PdBaAs in P-6m2, hexagonal | r2SCAN | unit cell volume: 78.61 Å³ | number of atoms in the cell: 3
iron diantimonide (FeSb2) in Pnnm, orthorhombic | OFR2 | unit cell volume: 116.6 Å³ | number of atoms in the cell: 6